First-principles data

Compound, Space group, Functional, Result
uranium monoarsenide, Pm-3m, rVV10, cell volume 45.08 Å³; number of atoms in the cell 2
HfVF6, Fm-3m, DFT-PBE, unit cell volume (Z = 4) 549.4 Å³
IrNiCu2, C2/m, DFT-r2SCAN, unit-cell volume (8 atoms) 96.10 Å³
LaPt2Ge2, I4/mmm, DFT-r2SCAN, unit cell volume 196.7 Å³; number of formula units Z 2
ordered YSi0.25Ge0.75, Cm, DFT-PBEsol, unit cell volume 348.4 Å³; number of atoms in the cell 16; volume per atom 21.77 Å³
AgMo7, Im-3m, DFT-PBE, cell volume (Z = 2) 254.9 Å³
Ta3N, P-6m2, DFT-r2SCAN, volume of the conventional unit cell 58.98 Å³; number of formula units Z 1
gallia, Pbcn, PET-OMat-S (machine-learned potential), volume of the unit cell (Z = 4) 196.8 Å³
SrZn2Sb2, P-4m2, DFT (LDA), unit cell volume (Z = 1) 126.5 Å³
La3ThPt3, R-3c, DFT-r2SCAN, "unit-cell volume (hexagonal axes, 42 atoms) 1158 Å³"
ThCu2P2, P-3m1, TM, cell volume V (5 atoms) 87.58 Å³
gamma-CuTi-type ZrAg, -, MEAM (force field), volume of the unit cell (4 atoms) 79.85 Å³; volume per atom 19.96 Å³
KHSO4·H2O, P1, r2SCAN+rVV10, cell volume V 123.2 Å³; number of formula units Z 1
SnMo2O7, P2/c, r2SCAN+rVV10, cell volume V (20 atoms) 258.2 Å³
Li2CdSnTe4, I-4, PET-MAD-S 1.6+D3(BJ) (machine-learned potential), volume of the unit cell 516.1 Å³; number of atoms in the cell 16; volume per atom 32.25 Å³
EuB2O3F2, P31m, HSE06+D3, unit cell volume (Z = 1) 78.32 Å³